We ran HSE06 on the complex formed by interstitial F and O-site C in α-quartz silicon(IV) oxide (P3221) (remark: C_O–F_i can rearrange into a lower defect) and found that its μ_spin(q = +1) is 0 μ_B, its μ_spin(q = 0) is 1 μ_B and its μ_spin(q = -1) is 0 μ_B.

We ran r2SCAN on Pd3CuAl4 (P4/mmm) and found that its density of states at the Fermi level is 0.26 per eV per atom.

We ran r²SCAN shifted to the HSE06 gap + spin-orbit coupling on Li6PbI8 (Fm-3m) and found that its long-wavelength refractive index is 2.17, its high-frequency dielectric constant is 4.69, its refractive index at 589 nm is 2.28, its νd is 12, its direct-transition absorption onset at α = 1 × 10⁴ cm⁻¹ is 3.51 eV and its theoretical blueshift of the absorption onset from the bandgap is 0.42 eV.

We ran r²SCAN+rVV10 on RbAgGa2Cl8 (P-3) and found that its E above hull is 0.0 meV per atom, its E_coh per atom is 3.21 eV per atom and its mass density is 3.23 g cm⁻³.